barium dysprosium ruthenium oxide Ba₃DyRu₂O₉ (space group P6₃/mmc, No. 194) by r²SCAN => unit cell volume 438.0 Å³, number of atoms in the cell 30, volume per atom 14.60 Å³
CdZn4O5 (space group R3m) by MACE-MPA-0 (machine-learned potential) => unit cell volume (hexagonal axes, 30 atoms) 397.4 Å³
RbFeSe2 (space group C2/c) by r²SCAN => volume of the unit cell 1906 Å³, number of formula units Z 16, volume per atom 29.78 Å³
Heusler SnFeCo₂ (space group Fm3̄m, No. 225) by r²SCAN => unit cell volume 211.8 Å³, number of atoms in the cell 16, volume per atom 13.24 Å³